Computed values

r²SCAN with HSE06 band edges predicts that a boron vacancy defect (v_B) in Cd2B2O5 (space group P-1, no. 2) (2i site, fractional coordinates 0.32, 0.87, 0.18, growth regime where this defect forms most readily) has a defect formation energy at mid-gap of 3.40 eV. r²SCAN with HSE06 band edges gives a gallium-on-sulfur antisite (Ga_S) in α′-Ga2S3 (space group Cc, no. 9) (at (0.2, 0.09, 0.63) on Wyckoff site 4a, growth optimized to form this defect) (remark: further charges may be stable) a defect formation energy at mid-gap of 1.96 eV. r²SCAN with HSE06 band edges gives europium at the zinc position (Eu_Zn) in Ga2ZnS4 (space group P-42m, no. 111) (growth conditions giving the lowest defect formation energy) a defect formation energy at mid-gap of 2.01 eV. r²SCAN with HSE06 band edges predicts that Zr on Ti's site in Pb2ZrTiO6 (space group R3m) (in the growth that favours it most) has a defect formation energy at mid-gap of 0.05 eV. r²SCAN with HSE06 band edges gives the chromium interstitial (Cr_i) in cubic GaAs (growth conditions giving the lowest defect formation energy) (remark: further charges may be stable) a defect formation energy at mid-gap of 2.14 eV. r²SCAN with HSE06 band edges predicts that a lanthanum vacancy defect (v_La) in A-La2O3 (growth conditions giving the lowest defect formation energy) (remark: further charges may be stable) has a defect formation energy at mid-gap of 0.82 eV. r²SCAN+rVV10 with HSE06 band edges predicts that F on Se's site in orthorhombic SiSe2 (space group Ibam) (in the growth that favours it most) has a defect formation energy at mid-gap of 1.73 eV. r²SCAN+rVV10 with HSE06 band edges gives a tellurium vacancy defect (v_Te) in Bi4SiTe7 (space group P-3m1, no. 164) (Wyckoff position 2c at (0, 0, 0.22), growth conditions giving the defect its lowest formation energy) (remark: further charges may be stable; By its imaginary polar vibration the perfect crystal would distort at 0 K, and these numbers are for the undistorted form) a defect formation energy at mid-gap of 1.09 eV. r²SCAN with HSE06 band edges predicts that a phosphorus-on-gallium antisite (P_Ga) in AlGa7P8 (space group F-43m, no. 216) (at (0, 0, 0) on Wyckoff site 4a, growth optimized to form this defect) has a defect formation energy at mid-gap of 1.79 eV. r²SCAN with HSE06 band edges predicts that C on O's site in La6MoO12 (space group R-3) (site 18f at 0.04 0.18 0.89, in the growth that favours it most) has a defect formation energy at mid-gap of 2.42 eV. r²SCAN with HSE06 band edges gives a tantalum vacancy defect (v_Ta) in Sn2PtFeTa2 (space group I-42d, no. 122) (growth conditions giving the lowest defect formation energy) a defect formation energy at mid-gap of 2.08 eV. r²SCAN+rVV10 with HSE06 band edges gives Sr on Ag's site in Ag3NbS4 (space group P-43m) (in the growth that favours it most) (remark: further charges may be stable) a defect formation energy at mid-gap of 1.64 eV. r²SCAN+rVV10 with HSE06 band edges gives Sn on In's site in InAlSb2 (space group I-42d) (in the growth that favours it most) (remark: further charges may be stable) a defect formation energy at mid-gap of 0.41 eV. r²SCAN with HSE06 band edges predicts that a native scandium interstitial (Sc_i) in In2Sc4O9 (space group P-3c1, no. 165) (growth conditions giving the lowest defect formation energy) (remark: further charges may be stable) has a defect formation energy at mid-gap of 2.48 eV. r²SCAN with HSE06 band edges gives chlorine at the selenium position (Cl_Se) in CoPSe (space group Pbca, no. 61) (growth conditions giving the lowest defect formation energy) (remark: further charges may be stable) a defect formation energy at mid-gap of 1.37 eV. r²SCAN+rVV10 with HSE06 band edges gives a gold vacancy defect (v_Au) in NbAu3Te4 (space group P-43m, no. 215) (growth conditions giving the lowest defect formation energy) a defect formation energy at mid-gap of 0.00 eV. r²SCAN with HSE06 band edges gives a zinc vacancy defect (v_Zn) in InZnPS (space group R3m, no. 160) (growth conditions giving the lowest defect formation energy) (remark: further charges may be stable) a defect formation energy at mid-gap of 1.19 eV. r²SCAN+rVV10 with HSE06 band edges gives fluorine at the selenium position (F_Se) in Sr4Se3S (space group R-3m, no. 166) (Wyckoff position 6c at (0, 0, 0.25), growth conditions giving the defect its lowest formation energy) (remark: further charges may be stable) a defect formation energy at mid-gap of -0.11 eV. r²SCAN with HSE06 band edges predicts that a silicon-on-nitrogen antisite (Si_N) in sinoite (Si2ON2) (growth conditions giving the lowest defect formation energy) (remark: further charges may be stable) has a defect formation energy at mid-gap of 4.90 eV. r²SCAN+rVV10 with HSE06 band edges gives a cadmium vacancy defect (v_Cd) in CaAl2Si2-type Cd2BaAs2 (space group P-3m1, no. 164) (growth conditions giving the lowest defect formation energy) a defect formation energy at mid-gap of 1.02 eV. r²SCAN with HSE06 band edges predicts that the platinum interstitial (Pt_i) in 4H-SiC (growth conditions giving the lowest defect formation energy) (remark: further charges may be stable) has a defect formation energy at mid-gap of 9.70 eV. r²SCAN with HSE06 band edges gives Cu on K's site in KCu4AsS4 (space group P21) (in the growth that favours it most) (remark: further charges may be stable) a defect formation energy at mid-gap of 0.95 eV. r²SCAN with HSE06 band edges gives the hydrogen interstitial (H_i) in LiSi2N3 (space group Cmc2_1, no. 36) (growth conditions giving the lowest defect formation energy) a defect formation energy at mid-gap of 1.89 eV. r²SCAN with HSE06 band edges predicts that Cl on S's site in ternary skutterudite Ge3Ir2S3 (space group R-3) (site 18f at 0.03 0.19 0.83, in the growth that favours it most) has a defect formation energy at mid-gap of 1.54 eV.